{"formula": "Ba2ScS4", "sg": "I4/mmm", "xc": "SevenNet-l3i5 (machine-learned potential)", "cell volume (14 atoms) [Å³]": 392.6}
{"formula": "Li2BiSe3", "sg": "P-1", "xc": "r²SCAN", "cell volume (Z = 2) [Å³]": 298.8}
{"formula": "KCr22S36", "sg": "P-1", "xc": "r²SCAN", "cell volume (59 atoms) [Å³]": 1172, "volume per atom [Å³]": 19.87}
{"formula": "ThPt2Ge2", "sg": "P4/nmm", "xc": "r2SCAN+SOC", "cell volume [Å³]": 190.0, "number of atoms in the cell": 10}
{"formula": "HfSi31", "sg": "I-43m", "xc": "HSE06", "cell volume [Å³]": 1319, "number of atoms in the cell": 64}
{"formula": "Bi3SbSeTe5", "sg": "Pm", "xc": "r2SCAN+D3(BJ)", "cell volume (Z = 1) [Å³]": 334.7}
{"formula": "AgZnPS4", "sg": "I-4", "xc": "HSE06", "cell volume [Å³]": 316.8, "number of atoms in the cell": 14}
{"formula": "ordered In0.75Ga0.25Se", "sg": "R3m", "xc": "r2SCAN+D3(BJ)", "cell volume (hexagonal axes, 24 atoms) [Å³]": 678.2}
{"formula": "MgYScPd2", "sg": "I-4m2", "xc": "HISS", "cell volume [Å³]": 212.7, "number of atoms in the cell": 10}
{"formula": "ZnAl3GeN5", "sg": "Cm", "xc": "r²SCAN", "cell volume [Å³]": 862.4, "number of formula units Z": 8, "volume per atom [Å³]": 10.78}
{"formula": "K5ClBr4", "sg": "I4/mmm", "xc": "PBE", "cell volume (20 atoms) [Å³]": 735.2}
{"formula": "α-Si3N4", "sg": "P31c", "xc": "GFN1-xTB (tight binding)", "cell volume (28 atoms) [Å³]": 320.0}
{"formula": "BaMgAl", "sg": "I4/mmm", "xc": "r2SCAN+SOC", "cell volume [Å³]": 384.0, "number of atoms in the cell": 12}
{"formula": "TlYSe2", "sg": "R-3m", "xc": "r2SCAN+rVV10", "cell volume (hexagonal axes, 12 atoms) [Å³]": 343.6}
{"formula": "Ba4AsBr5", "sg": "Immm", "xc": "r²SCAN", "cell volume [Å³]": 811.3, "number of formula units Z": 2}
{"formula": "Pt6In2N", "sg": "Fm-3m", "xc": "SOGGA", "cell volume (Z = 4) [Å³]": 545.6}
{"formula": "PdPtSi", "sg": "P-62m", "xc": "PET-OMat-S (machine-learned potential)", "cell volume (Z = 3) [Å³]": 132.8, "volume per atom [Å³]": 14.75}
{"formula": "K2NiF4-type Rb2ZnF4", "sg": "I4/mmm", "xc": "r²SCAN", "cell volume (Z = 2) [Å³]": 233.5}
{"formula": "YSeCl", "sg": "F-43m", "xc": "PBEsol", "cell volume (12 atoms) [Å³]": 297.3}
{"formula": "HfTi3V8N4", "sg": "I4mm", "xc": "r²SCAN", "cell volume [Å³]": 383.2, "number of formula units Z": 2}
{"formula": "Pb2ZnSe3", "sg": "I4/mmm", "xc": "optB88-vdW", "cell volume (Z = 2) [Å³]": 325.2}
{"formula": "B2PSb", "sg": "R3m", "xc": "SG4", "cell volume (hexagonal axes, Z = 6) [Å³]": 349.1}
{"formula": "Pd3AgAuIn", "sg": "P3m1", "xc": "MACE-MPA-0 (machine-learned potential)", "cell volume (Z = 1) [Å³]": 102.6}
{"formula": "TiNbMoSi6", "sg": "P2", "xc": "PBEsol", "cell volume (9 atoms) [Å³]": 124.2}
{"formula": "HfMoGa2", "sg": "Pnma", "xc": "r²SCAN", "cell volume [Å³]": 266.7, "number of formula units Z": 4}
{"formula": "Sr3SnSe4", "sg": "Cmmm", "xc": "r²SCAN", "cell volume (16 atoms) [Å³]": 484.0}
{"formula": "NbMoN2", "sg": "P-3m1", "xc": "r²SCAN", "cell volume (Z = 1) [Å³]": 41.60}
{"formula": "ordered Ga0.5Al0.5N", "sg": "P2/m", "xc": "MACE-MPA-0 (machine-learned potential)", "cell volume (12 atoms) [Å³]": 109.1}
{"formula": "Gd6Hf3W4Fe", "sg": "P63/mmc", "xc": "PBE+U", "cell volume (28 atoms) [Å³]": 634.8}
{"formula": "Sb2SeTe2", "sg": "C2/m", "xc": "PBEsol", "cell volume (20 atoms) [Å³]": 595.6, "volume per atom [Å³]": 29.78}
{"formula": "Sc3Si", "sg": "P42/n", "xc": "r²SCAN", "cell volume (32 atoms) [Å³]": 689.9, "volume per atom [Å³]": 21.56}
{"formula": "Pb3Zr2TiO9", "sg": "Amm2", "xc": "r2SCAN+rVV10", "cell volume (Z = 2) [Å³]": 413.7}